{"formula": "YInN2", "sg": "Pna2_1", "xc": "DFT (r2SCAN)", "ρ [g/cc]": 5.76, "E_coh per atom [eV atom⁻¹]": 4.93}
{"formula": "η-manganese(II) nitride", "sg": "I4/mmm", "case": "spins alternating (100) planes", "xc": "DFT (r2SCAN)", "ρ [g/cc]": 6.023, "mean nearest-neighbour (NN) spacing [Å]": 1.998}
{"formula": "Nb2W3", "sg": "I4/mmm", "xc": "r2SCAN+rVV10", "ρ [g/cc]": 14.83, "formation energy ΔE_cp relative to the most competing phases [meV atom⁻¹]": 8, "E_coh per atom [eV atom⁻¹]": 7.80, "DOS at the Fermi level [per eV per atom]": 0.47}
{"formula": "LuCu4Be", "sg": "P-6m2", "xc": "DFT (r2SCAN)", "ρ [g/cc]": 8.92, "formation energy ΔE_cp relative to the most competing phases [meV atom⁻¹]": 48, "E_coh per atom [eV atom⁻¹]": 4.11, "DOS at the Fermi level [per eV per atom]": 0.53}
{"formula": "Zr36GaGe17N18", "sg": "P-6m2", "xc": "DFT (r2SCAN)", "ρ [g/cc]": 7.03, "formation energy ΔE_cp relative to the most competing phases [meV atom⁻¹]": 136, "E_coh per atom [eV atom⁻¹]": 6.27, "DOS at the Fermi level [per eV per atom]": 0.38}
{"formula": "Li3MgGeP3", "sg": "Cm", "xc": "DFT (r2SCAN)", "ρ [g/cc]": 2.38, "formation energy ΔE_cp relative to the most competing phases [meV atom⁻¹]": 46, "E_coh per atom [eV atom⁻¹]": 3.17}
{"formula": "TiFe2Pt", "sg": "P4/mmm", "xc": "DFT (r2SCAN)", "ρ [g/cc]": 10.9}
{"formula": "amorphous zinc tin oxide (Sn/(Zn+Sn) = 0.39)", "xc": "r2SCAN+rVV10", "remark": "a learned potential made the glass", "mass density [g/cc]": 6.142, "E-modulus [GPa]": 111.311, "average cation CN": 4.907, "average bond length [Å]": 2.027, "energy of formation from the elements [eV atom⁻¹]": -1.666}
{"formula": "CoSn2Si2", "sg": "C2/m", "xc": "DFT (r2SCAN)", "ρ [g/cc]": 6.314, "mean nearest-neighbour (NN) spacing [Å]": 2.427, "cell length a [Å]": 11.49, "unit-cell edge length b [Å]": 3.634, "c-axis lattice parameter [Å]": 9.704, "conventional-cell β [degrees]": 113.8}
{"formula": "RbHfTa16Bi2", "sg": "P4mm", "xc": "DFT (r2SCAN)", "ρ [g/cc]": 14.71, "formation energy ΔE_cp relative to the most competing phases [meV atom⁻¹]": 62, "E_coh per atom [eV atom⁻¹]": 6.97, "DOS at the Fermi level [per eV per atom]": 1.07}
{"formula": "Sc3GaN", "sg": "Pm-3m", "xc": "DFT (r2SCAN)", "ρ [g/cc]": 4.35, "formation energy ΔE_cp relative to the most competing phases [meV atom⁻¹]": -83, "E_coh per atom [eV atom⁻¹]": 5.23, "DOS at the Fermi level [per eV per atom]": 0.44}
{"formula": "amorphous silicon calcium oxynitride (Si0.63Ca0.37O0.621N0.673)", "xc": "r2SCAN+rVV10", "remark": "a learned potential made the glass", "mass density [g/cc]": 2.92}
{"formula": "RbIn2TlSe4", "sg": "P-6m2", "xc": "hybrid DFT (HSE06)", "ρ [g/cc]": 6.193, "mean nearest-neighbour (NN) spacing [Å]": 2.930, "cell length a [Å]": 4.068, "c-axis lattice parameter [Å]": 15.63, "average distance from the In site to its 6 nearest neighbors [Å]": 2.786}
{"formula": "CaMg2Al2Se6", "sg": "P1", "xc": "hybrid DFT (HSE06)", "ρ [g/cc]": 3.294, "mean nearest-neighbour (NN) spacing [Å]": 2.446, "cell length a [Å]": 7.440, "unit-cell edge length b [Å]": 7.471, "c-axis lattice parameter [Å]": 7.665, "average distance from Mg to its 4 nearest neighbors [Å]": 2.559}
{"formula": "Pt2O2(SeO3)", "sg": "P2_1/m", "xc": "r2SCAN+rVV10", "ρ [g/cc]": 9.00, "formation energy ΔE_cp relative to the most competing phases [meV atom⁻¹]": 105, "E_coh per atom [eV atom⁻¹]": 4.23}
{"formula": "amorphous Ti0.45Zn0.31Ba0.15Ta0.09Ox", "xc": "r2SCAN+rVV10", "remark": "a learned potential made the glass", "mass density [g/cc]": 5.18}
{"formula": "Ge3VS8F48", "sg": "P-1", "xc": "r2SCAN+rVV10", "ρ [g/cc]": 2.85, "formation energy ΔE_cp relative to the most competing phases [meV atom⁻¹]": 7, "E_coh per atom [eV atom⁻¹]": 3.54}
{"formula": "copper niobium selenide", "sg": "I-42m", "xc": "DFT (r2SCAN)", "ρ [g/cc]": 5.71, "formation energy ΔE_cp relative to the most competing phases [meV atom⁻¹]": 155, "E_coh per atom [eV atom⁻¹]": 3.98}
{"formula": "amorphous silicon yttrium aluminum titanium oxynitride (Si0.45Y0.29Al0.21Ti0.05O1.065N0.457)", "xc": "a learned potential", "mass density [g/cc]": 3.623, "atomic number density ρ_0 [atoms/nm³]": 78.706, "average cation coordination": 4.853}
{"formula": "Zn2NiSeO6", "sg": "C2/c", "xc": "r2SCAN+U", "ρ [g/cc]": 5.75, "formation energy ΔE_cp relative to the most competing phases [meV atom⁻¹]": 35}
{"formula": "ZrZn2Sn", "sg": "P4/mmm", "xc": "DFT (r2SCAN)", "ρ [g/cc]": 7.80, "formation energy ΔE_cp relative to the most competing phases [meV atom⁻¹]": -5, "E_coh per atom [eV atom⁻¹]": 3.32, "DOS at the Fermi level [per eV per atom]": 0.26}
{"formula": "Ni2MnAl", "sg": "I4/mmm", "xc": "DFT (r2SCAN)", "ρ [g/cc]": 6.90}
{"formula": "CsY2F7", "sg": "Cmmm", "xc": "DFT (r2SCAN)", "ρ [g/cc]": 4.16, "formation energy ΔE_cp relative to the most competing phases [meV atom⁻¹]": 10, "E_coh per atom [eV atom⁻¹]": 5.70}
{"formula": "Co6PdNi", "sg": "Pmm2", "xc": "DFT (r2SCAN)", "ρ [g/cc]": 9.537, "mean nearest-neighbour (NN) spacing [Å]": 2.458, "cell length a [Å]": 2.543, "unit-cell edge length b [Å]": 8.179, "c-axis lattice parameter [Å]": 4.342, "average distance from the Pd site to its 12 nearest neighbors [Å]": 2.557}
{"formula": "TiIrAgAl6", "sg": "P4mm", "xc": "DFT (r2SCAN)", "ρ [g/cc]": 5.126, "mean nearest-neighbour (NN) spacing [Å]": 2.578, "cell length a [Å]": 4.294, "c-axis lattice parameter [Å]": 8.958, "average distance from the Ag site to its 10 nearest neighbors [Å]": 2.712}
{"formula": "BaRh2Cu", "sg": "R-3m", "xc": "DFT (r2SCAN)", "ρ [g/cc]": 9.00, "formation energy ΔE_cp relative to the most competing phases [meV atom⁻¹]": 36, "E_coh per atom [eV atom⁻¹]": 4.31, "DOS at the Fermi level [per eV per atom]": 0.45}
{"formula": "K4CaUSi4O14", "sg": "P-4n2", "xc": "DFT (r2SCAN)", "ρ [g/cc]": 3.48}
{"formula": "CuCdAlTe3", "sg": "Cm", "xc": "r2SCAN+rVV10", "ρ [g/cc]": 5.52, "formation energy ΔE_cp relative to the most competing phases [meV atom⁻¹]": 16, "E_coh per atom [eV atom⁻¹]": 3.19}
{"formula": "SrMg2As2", "sg": "P-3m1", "xc": "r2SCAN+rVV10", "ρ [g/cc]": 3.83, "formation energy ΔE_cp relative to the most competing phases [meV atom⁻¹]": -130, "E_coh per atom [eV atom⁻¹]": 3.50}
{"formula": "amorphous Ta0.51Al0.31Zr0.18Ox", "xc": "r2SCAN+rVV10", "remark": "a learned potential made the glass", "mass density [g/cc]": 6.26}
{"formula": "Si3GeTe4I4", "sg": "P1", "xc": "r2SCAN+D3(BJ)", "ρ [g/cc]": 4.531, "mean nearest-neighbour (NN) spacing [Å]": 2.450, "cell length a [Å]": 7.798, "unit-cell edge length b [Å]": 7.867, "c-axis lattice parameter [Å]": 8.039, "average distance from Si to its 4 nearest neighbors [Å]": 2.465}
{"formula": "W7Mo", "sg": "Im-3m", "xc": "DFT (r2SCAN)", "ρ [g/cc]": 18.06, "formation energy ΔE_cp relative to the most competing phases [meV atom⁻¹]": 8, "E_coh per atom [eV atom⁻¹]": 7.67, "DOS at the Fermi level [per eV per atom]": 0.38}